DFT results

r2SCAN shifted to the HSE06 gap run on monoclinic TcSmBaN4 [P2_1/m, monoclinic] finished: index of refraction for b-polarized light (589 nm) = 2.57, refractive index n for 589 nm light polarised almost normal to the a–b plane = 2.61, RI at 589 nm (vibration direction 5° from a) = 2.73
r2SCAN run on Cu6Zn5 [Immm] finished: product of resistivity and electron mean free path along the least favourable axis = 10.6 ×10⁻¹⁶ Ω m²
r2SCAN run on tetragonal La3PN5 [I4/mcm, tetragonal] finished: Drude plasma frequency = 2.01 eV, r.m.s. Fermi speed = 2.61 ×10⁵ m/s, ρλ = 35.2 ×10⁻¹⁶ Ω m², minimum plasma energy ħω_p = 1.58 eV, largest principal plasma frequency = 2.19 eV, product of resistivity and electron mean free path along the most favourable axis = 32.4 ×10⁻¹⁶ Ω m²
r2SCAN run on orthorhombic Al4PdMn3 [Pmmm, orthorhombic] finished: stiffness coefficient c11 = 125 GPa, stiffness coefficient c12 = 84.9 GPa, stiffness coefficient c13 = 88.2 GPa, stiffness coefficient c22 = 205 GPa, stiffness coefficient c23 = 43.6 GPa, stiffness coefficient c33 = 219 GPa
r2SCAN run on monoclinic CoAl3Ca4O10 [C2, monoclinic] finished: ρ = 3.713 g cm⁻³, average nearest-neighbour interatomic distance = 1.916 Å, lattice parameter a = 15.48 Å, lattice parameter b = 5.201 Å, c lattice constant = 5.433 Å, conventional unit cell angle β = 109.7 °
r2SCAN run on SrLuCuS3 [Cmcm] finished: number of 5d electrons per lutetium atom in filled states = 2.0, number of 4f electrons per lutetium atom in filled states = 14, occupied Lu 4f band center relative to the valence band maximum = -4.54 eV, number of 3d electrons per copper atom in filled states = 9.7, occupied Cu 3d band center relative to the valence band maximum = -1.96 eV, number of 3p electrons per sulfur atom in filled states = 5.0
r2SCAN+rVV10 with HSE06 band edges run on WMoS4 [P-3m1], S vacancy, site 2d at 1/3 2/3 0.44 finished: number of unpaired electrons in the 0 charge state = 0.00, number of unpaired electrons in the -1 charge state = 1, number of unpaired electrons in the -2 charge state = 0.00
r2SCAN run on monoclinic ZnMg11Sr [C2/m, monoclinic] finished: hyperbolic spectral bandwidth Δ(ħω) = 0.00 eV, mean imaginary part of the interband dielectric function from 800 to 2500 nm = 64
r2SCAN+rVV10 run on monoclinic TlK2Rb3Br6 [C2/m, monoclinic] finished: V_zz at the K nucleus = 0.28 ×10²¹ V/m², K quadrupolar asymmetry parameter η_Q = 0.02, abs(C_Q) for K = 0.408 MHz, highest zero-field quadrupole resonance frequency of the K nuclei = 0.204 MHz, V_zz at the Tl nucleus = 1.35 ×10²¹ V/m², Tl quadrupolar asymmetry parameter η_Q = 0.54
r2SCAN run on LaCu2GaSi [I4mm] finished: product of resistivity and electron mean free path along the least favourable axis = 14.0 ×10⁻¹⁶ Ω m²
r2SCAN run on Na3Lu4YAg2O10 [R-3m] finished: ρ = 7.18 g cm⁻³, decomposition energy (negative if stable) = 13 meV atom⁻¹, cohesive energy per atom = 5.73 eV atom⁻¹
r2SCAN run on trigonal Ir2EuP2 [P3_221, trigonal], 600 K finished: κ_ph ∥ a = 2.1 W/m-K, κ_ph ∥ b = 2.1 W/m-K, lattice thermal conductivity κ_l in the c direction = 3.9 W/m-K